Computed values

| Crystal | Symmetry | Theory | net magnetic moment μ [Bohr magnetons per atom] |
|---|---|---|---|
| caesium tetrabromozincate (Cs2ZnBr4) | Pnma | r²SCAN+rVV10 | 0.00 |
| Gd2CdS4 | Fd-3m | r²SCAN+rVV10 | 0.00 |